At the DFT (r2SCAN) level, SrAg3Si (P4/nmm) shows a calculated bandgap energy of 0.0 eV.